First-principles data

1. Sn₂GeTeSe₂ [Pnma]: r2SCAN+rVV10 unit-cell volume (24 atoms) 666.5 Å³
2. Be₂Cd₂SeTe₃ [Amm2]: PBEsol+U unit cell volume 420.1 Å³, number of formula units Z 2